1. orthorhombic As2Cs2Si (Ibam): r2SCAN+rVV10 (remark: without LO-TO splitting) ω_max(Γ) 409 cm⁻¹
2. tetragonal Al3Ni4Pd (P4/mmm): PET-OMat-S (machine-learned potential) (remark: without LO-TO splitting) ω_max(Γ) 405 cm⁻¹
3. hexagonal GeNb5 (P-62m): MACE-MPA-0 (machine-learned potential) (remark: without LO-TO splitting) ω_max(Γ) 192 cm⁻¹
4. tetragonal P2PbSi (I-42d): DFT (PBEsol) (remark: without LO-TO splitting) ω_max(Γ) 492 cm⁻¹